Calculated properties

| crystal | space group | theory | average phonon linewidth-to-frequency ratio at 300 K from the Boltzmann transport equation with HSE06 [%] |
|---|---|---|---|
| Li2Ga7 | Cm | Boltzmann equation in the hybrid HSE06 | 15.67 |